- Lu2TlC (space group P63/mmc): r2SCAN zz component of the Lu electric-field-gradient tensor in its principal axis system 6.67 ×10²¹ V/m², (V_xx − V_yy)/V_zz at the Lu site 0.00, Lu quadrupolar coupling magnitude 563 MHz, max. NQR freq. (Lu) 121 MHz, zz component of the Tl electric-field-gradient tensor in its principal axis system -83.3 ×10²¹ V/m², (V_xx − V_yy)/V_zz at the Tl site 0.00